Calculated properties

ZrNb6Cl18 (space group R-3) was studied in r2SCAN+rVV10, where its volume of the conventional unit cell (hexagonal axes, Z = 3) equals 1842 Å³.
CaHfSi2O7 (space group C2) was studied in DFT (r2SCAN), where its volume of the conventional unit cell equals 270.8 Å³ and its number of atoms in the cell equals 22.
Within MACE-MPA-0 (machine-learned potential), Ag3Cu3Sn2 (space group P-6m2) is found to have a volume of the conventional unit cell (8 atoms) of 136.6 Å³.
hexagonal delafossite CuScO2 was studied in DFT-LDA, where its volume of the conventional unit cell equals 97.86 Å³, its number of atoms in the cell equals 8 and its volume per atom equals 12.23 Å³.
Within DFT (r2SCAN), Cr23C6-type Fe23B6 (space group Fm-3m) is found to have a volume of the conventional unit cell of 1213 Å³, a number of formula units Z of 4 and a volume per atom of 10.46 Å³.
InGaSe2 (space group Imm2) was studied in HSE06+D3, where its volume of the conventional unit cell equals 882.8 Å³, its number of formula units Z equals 8 and its volume per atom equals 27.59 Å³.
wurtzite CdS (space group P63mc) was studied in DFT (PBEsol), where its volume of the conventional unit cell (4 atoms) equals 98.60 Å³.
Au8Zn2In (space group C2/m) was studied in MACE-MPA-0 (machine-learned potential), where its volume of the conventional unit cell equals 393.3 Å³, its number of atoms in the cell equals 22 and its volume per atom equals 17.88 Å³.
Within PET-OMAD-S (machine-learned potential), In5GaN6 (space group P31m) is found to have a volume of the conventional unit cell of 177.2 Å³, a number of atoms in the cell of 12 and a volume per atom of 14.76 Å³.
Within DFT (PBE), CoNi4Si10 (space group Immm) is found to have a volume of the conventional unit cell (30 atoms) of 397.3 Å³.
Within DFT (r2SCAN), KSmB12 (space group Fm-3m) is found to have a volume of the conventional unit cell (56 atoms) of 575.1 Å³.
Within r2SCAN+rVV10, SrPtGe (space group P2_13) is found to have a volume of the conventional unit cell of 287.3 Å³ and a number of formula units Z of 4.
Within MACE-MPA-0 (machine-learned potential), ordered KTa0.5Nb0.5O3 (space group Imm2) is found to have a volume of the conventional unit cell (20 atoms) of 268.1 Å³.
β-Zn2P2O7 (space group C2/m) was studied in hybrid DFT (HSE06), where its volume of the conventional unit cell (Z = 2) equals 239.1 Å³ and its volume per atom equals 10.87 Å³.
BaPbCoGe2 (space group I4mm) was studied in DFT (r2SCAN), where its volume of the conventional unit cell (10 atoms) equals 225.2 Å³ and its volume per atom equals 22.52 Å³.
Within DFT (PBEsol), ordered Sc0.4In0.4Ga0.2N (space group R-3m) is found to have a volume of the conventional unit cell (hexagonal axes) of 340.4 Å³, a number of atoms in the cell of 30 and a volume per atom of 11.35 Å³.